Cu2MgGeTe4 [#121] by derived from AMSET without the carriers' screening of phonons (r2SCAN's bands fitted to HSE06's, with spin-orbit coupling), and from the phonons' Boltzmann equation (r2SCAN) => peak n-type ZT at room temperature with the calculated lattice thermal conductivity 0.0903